{"formula": "Gd3NiSi2", "sg": "Pnma", "xc": "r2SCAN meta-GGA", "site-projected magnetic moment of Ni [μ_B]": -0.22}
{"formula": "MgCdTe2", "sg": "P-4m2", "case": "Mg vacancy", "xc": "HSE06 hybrid DFT", "remark": "further charges may be stable", "(2+/0) defect level above the top of the valence band [eV]": 0.48, "(2+/0) defect level below the bottom of the conduction band [eV]": 1.89, "(0/2−) defect level above the top of the valence band [eV]": 0.88, "(0/2−) defect level below the bottom of the conduction band [eV]": 1.48}
{"formula": "K2HfCl6", "sg": "P21/c", "xc": "r2SCAN+rVV10", "density-of-states mass of conduction electrons [m_0]": 4.1, "CB effective density of states at room temperature [cm^-3]": 2.1e+20, "energy offset of the second conduction band from the first [eV]": 0.00, "m_h* [m_0]": 4.9, "valence-band density-of-states effective mass [m_0]": 11, "N_V (300 K) [cm^-3]": 9.7e+20}
{"formula": "YCuO3", "sg": "Pbcm", "case": "(100) surface, ending in YO2 over O, from the bulk band edges", "xc": "HSE06 hybrid DFT", "surface ionization potential [eV]": 6.51}
{"formula": "tetragonal Zn4AgCa2Ge3", "sg": "P-4m2", "xc": "r2SCAN meta-GGA", "shear modulus G [GPa]": 36.5, "modulus of elasticity [GPa]": 93.4, "Poisson's ratio": 0.28, "density [g cm⁻³]": 5.83, "bulk modulus [GPa]": 70.3, "A_U": 0.14}
{"formula": "tetragonal GaPt6Ge", "sg": "I-42m", "case": "+1.6% (001) biaxial strain", "xc": "r2SCAN meta-GGA", "(001) out-of-plane strain [%]": -2.074}
{"formula": "Ca3AsN", "sg": "Pnma", "case": "Li on Ca's site, site 8d at 0.22 0.02 0.72", "xc": "r2SCAN with HSE06 band edges", "(0/−) defect level above the top of the valence band [eV]": 0.01, "(0/−) defect level below the bottom of the conduction band [eV]": 1.69}
{"formula": "Mg2GaBi", "sg": "P4/mmm", "xc": "r2SCAN meta-GGA", "average Bader charge of Mg [e]": 1.45, "average Bader charge of Ga [e]": -1.11, "average Bader charge of Bi [e]": -1.79}
{"formula": "trigonal CoSF", "sg": "P3m1", "case": "fixed IrSF cell", "xc": "rVV10", "softest optical mode frequency at q = 0 (negative if unstable) [cm⁻¹]": 170.1}
{"formula": "rhombohedral zirconium nitride iodide", "sg": "R-3m", "xc": "r2SCAN+rVV10 and r2SCAN", "strongest IR peak position [cm⁻¹]": 438, "maximum IR mode intensity [km/mol]": 2561, "total infrared intensity [km/mol]": 3050, "frequency of the highest polar LO mode [cm⁻¹]": 666}
{"formula": "KSn(SO4)F", "sg": "P-1", "xc": "G₀W₀@r2SCAN", "theoretical QP gap at the G0W0 level [eV]": 6.31}
{"formula": "orthorhombic Au3Pt5", "sg": "Pmmm", "xc": "r2SCAN meta-GGA", "interband ε_2 at 3 eV": 11, "interband ε_2 at 5 eV": 4.8}